| Compound | Symmetry | Method | Total spin moment per formula unit [μB] |
|---|---|---|---|
| TiSnO3 | R-3 | PBE | 0.00 |
| NiZnAsBr | I4/mmm | r2SCAN+rVV10 | 0.00 |